[r2SCAN] Mn₂HoSi₂ (space group I4/mmm, tetragonal): unit cell volume (10 atoms) = 155.9 Å³
[r2SCAN+D3(BJ)-ATM] SnHfZn₂O₆ (space group R3, rhombohedral): unit cell volume (hexagonal axes, Z = 3) = 342.0 Å³
[r2SCAN+rVV10] Sn₄HfS₁₀ (space group C2/m, monoclinic): unit cell volume (30 atoms) = 691.3 Å³
[r2SCAN+rVV10] Al₂Co₃Fe (space group P4/mmm, tetragonal): unit cell volume (6 atoms) = 67.98 Å³
[HISS+SOC] GaSc₄As₅ (space group Imm2, orthorhombic): unit cell volume (20 atoms) = 543.8 Å³, volume per atom = 27.19 Å³
[MS0] KRb3Cl4F4 (space group Amm2): unit cell volume = 588.2 Å³, number of formula units Z = 2
[r2SCAN+U+rVV10] Na2CrCl4 (space group C2/c): unit cell volume = 686.6 Å³, number of atoms in the cell = 28
[r2SCAN] InAlZnTi₃ (space group I4/mmm, tetragonal): unit cell volume = 401.0 Å³, number of formula units Z = 4
[PBEsol] CdPb₂S₃ (space group Immm, orthorhombic): unit cell volume (12 atoms) = 284.3 Å³
[PBEsol] ZnSiP2 (space group C2): unit cell volume (8 atoms) = 149.3 Å³
[HSE06] SnSiGe₂ (space group Pmm2, orthorhombic): unit cell volume = 99.68 Å³, number of formula units Z = 1
[r2SCAN] Zn₂Ca₃Ge₃ (space group Cmcm, orthorhombic): unit cell volume = 686.7 Å³, number of formula units Z = 4
[SevenNet-l3i5 (machine-learned potential)] InSc₃N₄ (space group Fmmm, orthorhombic): unit cell volume = 764.7 Å³, number of formula units Z = 8
[PBEsol] ordered Si₀.₅Sn₀.₅ (space group P3m1, trigonal): unit cell volume (8 atoms) = 214.5 Å³
[r2SCAN] ordered Ge₀.₅Si₀.₅O₂ (space group P2₁, monoclinic): unit cell volume = 173.2 Å³, number of atoms in the cell = 12
[rVV10] 1T-NbTe2 (space group P-3m1): unit cell volume = 83.94 Å³, number of formula units Z = 1